Calculations on SrTiP2O8 (space group C2/c) (at 600 K) with r²SCAN yield an intragrain lattice thermal conductivity along a for a grain size of 100 nm of 1.2 W m⁻¹ K⁻¹, a phonon thermal conductivity in the b direction inside one 100 nm grain of 2.0 W m⁻¹ K⁻¹ and a κ<sub>L</sub> along c in a single 100 nm grain of 1.6 W m⁻¹ K⁻¹.
Calculations on Be2Ge2AsP3 (space group C2) (at 600 K) with r²SCAN yield an intragrain lattice thermal conductivity along a for a grain size of 100 nm of 9.3 W m⁻¹ K⁻¹, a phonon thermal conductivity in the b direction inside one 100 nm grain of 9.0 W m⁻¹ K⁻¹ and a κ<sub>L</sub> along c in a single 100 nm grain of 9.2 W m⁻¹ K⁻¹.
Calculations on delafossite CrAgO<sub>2</sub> (space group R-3m) (calculated at 600 K) with r2SCAN+U yield an intragrain lattice thermal conductivity along a for a grain size of 100 nm of 19 W m⁻¹ K⁻¹, a phonon thermal conductivity in the b direction inside one 100 nm grain of 19 W m⁻¹ K⁻¹ and a κ<sub>L</sub> along c in a single 100 nm grain of 11 W m⁻¹ K⁻¹.
Calculations on Y<sub>2</sub>Te<sub>4</sub>O<sub>11</sub> (space group C2/c) (calculated at 300 K) with r²SCAN yield an intragrain lattice thermal conductivity along a for a grain size of 100 nm of 2.5 W m⁻¹ K⁻¹, a phonon thermal conductivity in the b direction inside one 100 nm grain of 2.0 W m⁻¹ K⁻¹ and a κ<sub>L</sub> along c in a single 100 nm grain of 1.7 W m⁻¹ K⁻¹.
With r2SCAN+U, we obtain for InMoO4 (space group C2/c) (at 600 K) an intragrain lattice thermal conductivity along a for a grain size of 100 nm of 3.0 W m⁻¹ K⁻¹, a phonon thermal conductivity in the b direction inside one 100 nm grain of 1.7 W m⁻¹ K⁻¹ and a κ<sub>L</sub> along c in a single 100 nm grain of 3.0 W m⁻¹ K⁻¹.
With r²SCAN, we obtain for Al<sub>2</sub>TeS<sub>4</sub> (space group I4/m) (calculated at 300 K) an intragrain lattice thermal conductivity along a for a grain size of 100 nm of 3.4 W m⁻¹ K⁻¹, a phonon thermal conductivity in the b direction inside one 100 nm grain of 3.4 W m⁻¹ K⁻¹ and a κ<sub>L</sub> along c in a single 100 nm grain of 4.9 W m⁻¹ K⁻¹.
Calculations on ordered Hf<sub>0.25</sub>Zr<sub>0.75</sub>S<sub>2</sub> (space group R-3m) (calculated at 300 K) with r2SCAN+rVV10 yield an intragrain lattice thermal conductivity along a for a grain size of 100 nm of 5.1 W m⁻¹ K⁻¹, a phonon thermal conductivity in the b direction inside one 100 nm grain of 5.1 W m⁻¹ K⁻¹ and a κ<sub>L</sub> along c in a single 100 nm grain of 1.0 W m⁻¹ K⁻¹.
With r²SCAN, we obtain for Mg<sub>2</sub>K<sub>2</sub>Si<sub>2</sub>O<sub>7</sub> (space group P-31m) (calculated at 600 K) an intragrain lattice thermal conductivity along a for a grain size of 100 nm of 2.8 W m⁻¹ K⁻¹, a phonon thermal conductivity in the b direction inside one 100 nm grain of 2.8 W m⁻¹ K⁻¹ and a κ<sub>L</sub> along c in a single 100 nm grain of 4.3 W m⁻¹ K⁻¹.